Calculated properties

Formula, Symmetry, Method, Result
Zr15O2, "P-3, trigonal", GGA-PBEsol, unit-cell volume 342.4 Å³; number of formula units Z 1; volume per atom 20.14 Å³
edgarbaileyite (Hg6Si2O7), -, r²SCAN, unit-cell volume 545.4 Å³; number of atoms in the cell 30
ordered In0.75Al0.25Sb, "Pmm2, orthorhombic", MACE-MPA-0 (machine-learned potential), unit-cell volume 275.1 Å³; number of atoms in the cell 8
Ag2CdGeTe4, "I-4, tetragonal", r²SCAN+rVV10, unit-cell volume (16 atoms) 506.7 Å³